Computed values

Task: estimate the r2SCAN meta-GGA result for CuB4O7 in Cmcm (at 300 K).
Answer: phonon thermal conductivity 30 W/m-K, lattice thermal conductivity κ<sub>pure</sub> of isotopically pure material 31 W/m-K, lattice thermal conductivity κ<sub>L</sub> for 100 nm grains 14 W/m-K, phonon thermal diffusivity 11 mm²/s, ρc_v 2.77 MJ/(m³ K) and heat-capacity-weighted anharmonic phonon linewidth as a percentage of frequency 0.56